Task: estimate the DFT (PBEsol) result for SrVZnF6 [P312, no. 149].
Answer: total magnetic moment 3.00 μB per formula unit

Q: What does r2SCAN meta-GGA give for Sc4Zr5 [P-6m2, no. 187]?
A: The total magnetic moment per formula unit is 0.00 μB.

Q: What does DFT (PBEsol) give for Ti5Ge4 [Pnma, no. 62]?
A: The magnetic moment per formula unit is 0.00 μB.

Q: What does r2SCAN meta-GGA give for potassium hafnium fluoride [Fm-3m, no. 225]?
A: The net magnetic moment is 0.00 μB/formula unit.

Q: What does r2SCAN+rVV10 give for thallium(I) pertechnetate [I41/a, no. 88]?
A: The magnetic moment is 0.00 μB per formula unit.

Task: estimate the WC result for B2 CoFe [Pm-3m].
Answer: magnetic moment per formula unit 4.45 μB

Q: What does PBE0 give for BaZr2F10 [P21/c, no. 14]?
A: The total magnetic moment is 0.00 μB per formula unit.

Q: What does r2SCAN meta-GGA give for MgHgF6 [R-3, no. 148]?
A: The total magnetic moment is 2.0 μB per formula unit.